Task: estimate the r2SCAN+U result for CoF2 in Pa-3.
Answer: volume of the conventional unit cell (Z = 4) 128.9 Å³

Task: estimate the DFT-LDA result for WRuRhPt in Pmmm, No. 47.
Answer: cell volume V 55.75 Å³ and number of formula units Z 1

Q: What does DFT (r2SCAN) give for UGeSe in P4/nmm, No. 129?
A: The volume of the conventional unit cell is 137.7 Å³ and the number of formula units Z is 2.

Q: What does DFT (r2SCAN) give for Ni$_{3}$SiB in C2/m, No. 12?
A: The volume of the conventional unit cell is 196.2 Å³, the number of formula units Z is 4 and the volume per atom is 9.810 Å³.

Task: estimate the PET-OMat-S (machine-learned potential) result for Sr$_{2}$NiF$_{6}$ in P-3m1, No. 164.
Answer: unit-cell volume 118.5 Å³ and number of atoms in the cell 9

Task: estimate the hybrid DFT (HSE06) result for Mg$_{6}$SeS$_{2}$Te$_{3}$ in P31m, No. 157.
Answer: volume of the conventional unit cell 340.7 Å³ and number of atoms in the cell 12

Task: estimate the DFT (PBE) result for Y$_{3}$AlN$_{4}$ in R-3m, No. 166.
Answer: cell volume (hexagonal axes) 316.9 Å³ and number of formula units Z 3

Task: estimate the DFT (r2SCAN) result for Mg$_{3}$Zn$_{9}$Al$_{2}$ in Immm, No. 71.
Answer: unit cell volume 459.2 Å³ and number of formula units Z 2

Q: What does r2SCAN+rVV10 give for SrPdBr4 in I-4m2?
A: The unit cell volume (12 atoms) is 388.7 Å³ and the volume per atom is 32.39 Å³.

Q: What does DFT (r2SCAN) give for FeScAlVN$_{4}$ in Pc, No. 7?
A: The cell volume V (32 atoms) is 332.2 Å³.

Q: What does r2SCAN0 give for α-KHF$_{2}$ in I4/mcm, No. 140?
A: The unit cell volume (16 atoms) is 209.6 Å³.

Task: estimate the DFT (r2SCAN) result for Sn3Ta7O20 in C2/c.
Answer: unit cell volume 1572 Å³ and number of formula units Z 4